Calculated properties

RbMgP (P4/nmm) was studied in r2SCAN+rVV10, where its formation energy equals -0.80 eV/atom.

Within DFT (r2SCAN), hexagonal InRh3CaGe (#187) is found to have a Drude plasma energy (mean over directions) of 5.317 eV, a Drude plasma energy (in the basal plane) of 2.867 eV, a Drude plasma energy (along c) of 8.269 eV, a resistivity times mean free path, ρλ (mean over directions) of 11.97 10⁻¹⁶ Ω m², a resistivity times mean free path, ρλ (in the basal plane) of 29.93 10⁻¹⁶ Ω m² and a resistivity times mean free path, ρλ (along c) of 5.439 10⁻¹⁶ Ω m².

CrVO4-type TiPO4 was studied in r2SCAN+U, where its electron density of states mass equals 3.9 m_e, its effective density of conduction states at 300 K equals 1.9e+20 per cm³, its distance to the next conduction band of its spin equals 0.06 eV, its hole mass equals 9.5 m_e, its hole density of states mass equals 20 m_e and its effective density of valence states at 300 K equals 2.3e+21 per cm³.

Within DFT (r2SCAN), hexagonal AgSm3SiS7 (#173) (remark: signs depend on the cell's orientation) is found to have a piezoelectric stress coefficient (e14) of 0.17 C/m², a piezoelectric stress coefficient (e15) of 0.28 C/m², a piezoelectric stress coefficient (e31) of 0.36 C/m² and a piezoelectric stress coefficient (e33) of -0.78 C/m².

cubic Mo (110) grown on orthorhombic CaZrO3 (100) was studied in r2SCAN+rVV10 (remark: this method failed a lab check: work of separation), where its work of separation equals 2.07 J/m².

monoclinic ordered Hg0.5Cd0.5O (#12) was studied in hybrid DFT (HSE06), where its calculated least direct gap equals 1.99 eV.

Within HSE06+SOC, hole transport in orthorhombic MoCu2O4 (#70) is found to have a Seebeck coefficient at 300 K (doping 1e+18 per cm³) of 539 μV/K, a Seebeck coefficient at 300 K (doping 1e+19 per cm³) of 342 μV/K, a Seebeck coefficient at 300 K (doping 1e+20 per cm³) of 158 μV/K and a Seebeck coefficient at 300 K (doping 1e+21 per cm³) of 44 μV/K.

hexagonal Zn3LaN3 (#194) was studied in DFT (r2SCAN), where its mean on site force constant (La) equals 199 N/m, its mean on site force constant (Zn) equals 123 N/m and its mean on site force constant (N) equals 160 N/m.

Within r2SCAN+rVV10, monoclinic GeAsP (#5) is found to have a mean Bader charge (Ge) of 0.55 e, a mean Bader charge (As) of -0.12 e and a mean Bader charge (P) of -0.43 e.

Within DFT (PBEsol), LiTlS (P3m1) (+2.25% shear strain between [0001] and [1-100]) is found to have a static dielectric constant of 15.4.

Within DFT (r2SCAN), monoclinic GeSiON2 (#4) (remark: signs depend on the cell's orientation) is found to have an electrons' part of the Pockels coefficient (r22) of -0.79 pm/V, an electrons' part of the Pockels coefficient (r32) of 0.36 pm/V, an electrons' part of the Pockels coefficient (r61) of 0.60 pm/V, an electrons' part of the Pockels coefficient (r12) of 0.66 pm/V, an electrons' part of the Pockels coefficient (r43) of 0.34 pm/V and an electrons' part of the Pockels coefficient (r52) of 0.01 pm/V.

Within DFT (PBEsol), tetragonal AgPt2Nb (#123) is found to have a volume of 16.1 Å³/atom.

Within r2SCAN+rVV10, rhombohedral AgCs3Se2 (#167) is found to have a calculated band gap of 2.21 eV.

A vacant As site (Va_{As}) in hexagonal Ba3BO3As (#194) was studied in r2SCAN with HSE06 band edges (remark: further charges may be stable), where its zero phonon line (electron capture at charge +2) equals 1.45 eV, its relaxation energy (electron capture at charge +2) equals 0.45 eV, its mean phonon energy (electron capture at charge +2) equals 29 meV, its lower bound on the Huang Rhys factor (electron capture at charge +2) equals 15.3, its classical barrier to nonradiative capture (electron capture at charge +2) equals 0.56 eV and its emission peak if radiative (electron capture at charge +2) equals 1.00 eV.

Within HSE06+SOC, hole transport in Na3As-type Na3P is found to have a highest power factor over relaxation time (300 K) of 17 ×10¹⁰ W/(m K² s), a highest power factor over relaxation time (600 K) of 46 ×10¹⁰ W/(m K² s) and a highest power factor over relaxation time (900 K) of 67 ×10¹⁰ W/(m K² s).

Within DFT (r2SCAN), W4Mo5Cr (P4/mmm) is found to have a volume of 15.4 Å³/atom.